With DFT-r2SCAN, we obtain for amorphous Si55Y35Ta10 oxynitride with 10% N (remark: a learned potential made the glass) a computed E<sub>gap</sub> (incl. tail states) of 3.814 eV.
With DFT-HSE06, we obtain for amorphous SiO<sub>2</sub>-Sc<sub>2</sub>O<sub>3</sub> (molar ratio 95.8:4.2) (remark: a learned potential made the glass) a computed E<sub>gap</sub> (incl. tail states) of 6.264 eV.
With DFT-r2SCAN, we obtain for amorphous SiO<sub>2</sub>-Ta<sub>2</sub>O<sub>5</sub>-MgO (molar ratio 51.5:17:31.6) (remark: a learned potential made the glass) a computed E<sub>gap</sub> (incl. tail states) of 3.707 eV.